At the r²SCAN level, the (201) surface of V6IrSi (Pm-3) shows an electron work function of 4.5 eV.